Sc3VIr4 (R-3m, No. 166); PBEsol+DMFT; electronic heat capacity coefficient γ 42.704 mJ/(mol K²)
YAu3S3 (P2/c, No. 13); PET-MAD, harmonic, at constant volume, on a structure that the potential relaxed and DFT didn't; harmonic heat capacity at 298 K by a learned potential 161.0 J/(mol K)
MnRh2Ge4 (P4/mmm, No. 123); PBEsol+DMFT; electronic heat capacity coefficient γ 26.838 mJ/(mol K²)
Cu2TiS3 (C2/m, No. 12); r2SCAN; isochoric heat capacity (50 K) 32.4 J/(mol K); isochoric heat capacity (100 K) 75.6 J/(mol K); isochoric heat capacity (200 K) 120.0 J/(mol K); isochoric heat capacity (298 K) 135.0 J/(mol K); isochoric heat capacity (600 K) 145.8 J/(mol K); isochoric heat capacity (1000 K) 148.2 J/(mol K)